First-principles data

CsKSb2STe2Se (P1) | HSE06 hybrid DFT | conventional cell volume 328.7 Å³ | number of atoms in the cell 8
NaSrPbNbO6 (F-43m) | r2SCAN meta-GGA | conventional cell volume (40 atoms) 549.3 Å³